Computed values

Calculations on rhombohedral KYTe2 in No. 166 with r²SCAN+rVV10 yield a CBM effective mass of 0.50 m₀.
With r2SCAN, we obtain for monoclinic Li4TiCO6 in No. 5 (remark: doubtful) a CBM effective mass of 8.08 m₀.